Computed values

HSE06 gives Mn6SiGeC2 in I-42m (remark: doubtful: it relaxed to a cell whose proportions differ from the given one's by over 8%; another spin order may be lower) a total magnetic moment of 23.67 μB/formula unit. r2SCAN gives S6Sc2SrTi in #15 a net moment per formula unit of 0.00 μB. r2SCAN predicts that HgS2Sc4 in #63 has a total magnetic moment of 0.00 μB/formula unit. r2SCAN+rVV10 gives K4CdO3 in Cc a magnetic moment of 0.00 μB/formula unit. r2SCAN+U predicts that LaCoInO5 in Pnma (remark: the magnetic order is undecided) has a magnetic moment per formula unit of 3.00 μB. r2SCAN gives KO3Ru in #148 a net magnetic moment of 0.00 μB per formula unit. r2SCAN predicts that Cr3Cu2S8Ta in #166 has a magnetic moment of 0.00 μB/formula unit. PBE predicts that Bi3Nb2Ta in #67 has a magnetic moment per formula unit of 0.00 μB. r2SCANh predicts that O6Sc2W in #14 has a total magnetic moment per formula unit of 0.00 μB. r2SCAN gives HMn3Ru in #63 a total spin moment of 4.19 μB/formula unit. r2SCAN+rVV10 gives 1T-Se2Ti in #164 a magnetic moment of 0.00 μB per formula unit. r2SCAN predicts that LiErTa in P63/mmc (remark: another spin order may be lower) has a total spin moment of 3.17 μB/formula unit.